C₆H₁₆ClN in P31c, No. 159 | CHGNet 0.3.0+D3(BJ) (machine-learned potential) | unit cell volume: 379.8 Å³ | number of formula units Z: 2
CoFe₁₃Ir₂ in P4/mmm, No. 123 | DFT-HSE06 | volume of the unit cell: 203.3 Å³ | number of atoms in the cell: 16
CsNaLiNiO2 in I-4m2 | DFT-PBEsol | volume of the unit cell (Z = 2): 191.1 Å³
AsGaIn₂N₂ in P3m1, No. 156 | PBE+D3(BJ) | unit-cell volume: 217.1 Å³ | number of atoms in the cell: 12 | volume per atom: 18.09 Å³
Co₆Fe₅SmTi in Imm2, No. 44 | DFT-PBE | volume of the unit cell: 334.4 Å³ | number of atoms in the cell: 26
CaPb2TeO6 in R-3 | r2SCAN+rVV10 | unit-cell volume (hexagonal axes): 424.8 Å³ | number of formula units Z: 3
GeO₈Si₃ in P312, No. 149 | DFT-PBE | volume of the conventional unit cell (24 atoms): 399.9 Å³
TlMgSbBr6 in P312 | DFT-PBEsol | cell volume V: 305.3 Å³ | number of formula units Z: 1
Ge₈SSe₇ in Cm, No. 8 | rev-vdW-DF2 | conventional cell volume: 740.8 Å³ | number of formula units Z: 2
CoMo₂ in I4/mcm, No. 140 | r2SCAN-L | unit cell volume (Z = 4): 167.8 Å³
WNb6 in I4/mmm | DFT-r2SCAN | volume of the unit cell (14 atoms): 246.7 Å³
In₂SSn in I-42d, No. 122 | PET-OMAD-S+D3(BJ) (machine-learned potential) | unit-cell volume (Z = 4): 471.9 Å³